Within DFT-r2SCAN, Zr8In (space group I4/mmm) (remark: metallic, and in good metals electrons carry most of the heat) is found to have a bulk/shear modulus ratio of 2.28, a longitudinal elastic wave velocity (v_l) of 4.68 km s⁻¹, a shear sound velocity of 2.46 km s⁻¹, an average acoustic velocity of 2.75 km s⁻¹, a Debye characteristic temperature of 288 K and a κ_L,min of 0.66 W/m·K.
Within r2SCAN+rVV10, tetragonal AgGaSiSe4 (space group I-4, No. 82) is found to have a bulk/shear modulus ratio of 2.00, a longitudinal elastic wave velocity (v_l) of 3.66 km s⁻¹, a shear sound velocity of 2.00 km s⁻¹, an average acoustic velocity of 2.23 km s⁻¹, a Debye characteristic temperature of 230 K and a κ_L,min of 0.51 W/m·K.
Within DFT-r2SCAN, rhombohedral CaCu3Se3 (space group R-3, No. 148) (remark: metallic, and in good metals electrons carry most of the heat) is found to have a bulk/shear modulus ratio of 2.49, a longitudinal elastic wave velocity (v_l) of 3.97 km s⁻¹, a shear sound velocity of 2.03 km s⁻¹, an average acoustic velocity of 2.27 km s⁻¹, a Debye characteristic temperature of 248 K and a κ_L,min of 0.60 W/m·K.
Within r2SCAN+U, SrCuCoF6 (space group C2) is found to have a bulk/shear modulus ratio of 3.07, a longitudinal elastic wave velocity (v_l) of 4.86 km s⁻¹, a shear sound velocity of 2.32 km s⁻¹, an average acoustic velocity of 2.61 km s⁻¹, a Debye characteristic temperature of 320 K and a κ_L,min of 0.90 W/m·K.
hexagonal Ti4ZnGaN2 (space group P-6m2, No. 187) was studied in DFT-r2SCAN (remark: metallic, and in good metals electrons carry most of the heat), where its bulk/shear modulus ratio equals 1.44, its longitudinal elastic wave velocity (v_l) equals 7.42 km s⁻¹, its shear sound velocity equals 4.45 km s⁻¹, its average acoustic velocity equals 4.93 km s⁻¹, its Debye characteristic temperature equals 625 K and its κ_L,min equals 1.6 W/m·K.
Within DFT-r2SCAN, rhombohedral La8Rh3IrAu4 (space group R-3m, No. 166) (remark: metallic, and in good metals electrons carry most of the heat) is found to have a bulk/shear modulus ratio of 2.65, a longitudinal elastic wave velocity (v_l) of 3.26 km s⁻¹, a shear sound velocity of 1.64 km s⁻¹, an average acoustic velocity of 1.83 km s⁻¹, a Debye characteristic temperature of 180 K and a κ_L,min of 0.40 W/m·K.
Within DFT-r2SCAN, tetragonal SrRu4Sn6 (space group I-42m, No. 121) (remark: metallic, and in good metals electrons carry most of the heat) is found to have a bulk/shear modulus ratio of 2.02, a longitudinal elastic wave velocity (v_l) of 4.82 km s⁻¹, a shear sound velocity of 2.63 km s⁻¹, an average acoustic velocity of 2.94 km s⁻¹, a Debye characteristic temperature of 314 K and a κ_L,min of 0.72 W/m·K.
monoclinic Sc3Hf2TaN6 (space group C2/m, No. 12) was studied in DFT-r2SCAN (remark: metallic, and in good metals electrons carry most of the heat), where its bulk/shear modulus ratio equals 1.40, its longitudinal elastic wave velocity (v_l) equals 7.31 km s⁻¹, its shear sound velocity equals 4.42 km s⁻¹, its average acoustic velocity equals 4.88 km s⁻¹, its Debye characteristic temperature equals 649 K and its κ_L,min equals 1.8 W/m·K.